Calculations on NiPd5 in P4/mmm, no. 123 with r2SCAN meta-GGA yield a unscreened plasma energy of free electrons of 6.17 eV, a least unscreened plasma energy over polarisations of 5.62 eV, a lowest plasmon of 7.88 eV, a plasmonic quality −ε1/ε2 at 633 nm of 0.89, a sunlight absorbed by an opaque piece of 25 % and a daylight through a 10 nm film of 23 %.
Calculations on C15H16O4S in P-1, no. 2 with r²SCAN+rVV10 yield a hole mass (at 9° from the normal to the bc plane) of 11 m_e and a hole mass (at 2° from b) of 29 m_e.
Calculations on Zr2CuIn3 in Cm, no. 8 with r2SCAN meta-GGA yield a wavelength (dip in reflectance) of 500 nm and a reflectance (dip in reflectance) of 45 %.
Calculations on Zr3Pt in Pm-3n, no. 223 with r2SCAN meta-GGA yield a permittivity at 633 nm (ε1) of -8.6 and a permittivity at 633 nm (ε2) of 31.
With r2SCAN meta-GGA, we obtain for SrZnZr2N4 in Cmcm (at 300 K) a lattice thermal conductivity of 3.3 W/(m K), an isotopically pure lattice thermal conductivity of 3.3 W/(m K), a lattice thermal conductivity in 100 nm grains of 2.7 W/(m K), a lattice thermal diffusivity of 1.3 mm²/s, an isochoric heat capacity of 2.50 MJ/(m³ K) and a heat capacity weighted anharmonic linewidth percent of frequency of 3.9.
With r2SCAN meta-GGA, we obtain for Mg3IrPt2 in Cmmm, no. 65 a states at Fermi level with spin-orbit coupling of 0.21 per eV per atom and a cohesive energy with spin-orbit coupling of 4.32 eV/atom.
With r²SCAN+rVV10, we obtain for a stack of two AlGeTe monolayers (remark: this method failed a lab check: work of separation) a work of separation of 0.239 J/m².
With r2SCAN meta-GGA, we obtain for Fe3B2 in Immm, no. 71 a shear modulus of 121 GPa, a Young's modulus of 306 GPa, a Poisson ratio of 0.27, a density of 7.01 g/cm³, a hydrostatic bulk modulus of 219 GPa and a universal anisotropy index of 1.5.
With r²SCAN+rVV10, we obtain for La3CoSn in Pm-3m, no. 221 (-0.8% biaxial strain in the (111) plane) a density of states within about 0.2 eV of the Fermi level of 0.673 states/eV per atom.
Calculations on p-type conduction in ScVO4 (scandium vanadate) in P2/c, no. 13 with HSE06 + spin-orbit coupling yield a highest power factor over relaxation time (300 K) of 11 ×10¹⁰ W/(m K² s), a highest power factor over relaxation time (600 K) of 26 ×10¹⁰ W/(m K² s) and a highest power factor over relaxation time (900 K) of 41 ×10¹⁰ W/(m K² s).
With r²SCAN with HSE06 band edges, we obtain for a F(S) center in CdZn4Se4S in Imm2, no. 44 a zero phonon line (hole capture at charge -1) of 1.53 eV, a relaxation energy (hole capture at charge -1) of 0.61 eV, a mean phonon energy (hole capture at charge -1) of 18 meV, a lower bound on the Huang Rhys factor (hole capture at charge -1) of 33.6, a classical barrier to nonradiative capture (hole capture at charge -1) of 0.35 eV and an emission peak if radiative (hole capture at charge -1) of 0.92 eV.
With r2SCAN meta-GGA, we obtain for Ba3Pd2Pt7 in R-3m a volume of 20.2 Å³ per atom.
With r²SCAN+rVV10, we obtain for InGaAl5P7 in R3m, no. 160 a hole mass (harmonic mean over directions) of 0.402 m_e.
With r2SCAN meta-GGA, we obtain for Zn2Mn2GeO8 in C2/m a shear modulus of 60 GPa and a Young's modulus of 160 GPa.
With r2SCAN meta-GGA, we obtain for Eu2ZnGe2OS6 in P-421m, no. 113 a formation energy of -1.42 eV per atom.
With r2SCAN meta-GGA, we obtain for TiNbZn6 in P4/mmm, no. 123 a resistivity from phonons at 300 K (in the basal plane) of 22.24 μΩ cm, a resistivity from phonons at 300 K (along c) of 28.37 μΩ cm, an electron-phonon coupling constant λ of 0.284 and an electrons' mean free path at 300 K of 6.670 nm.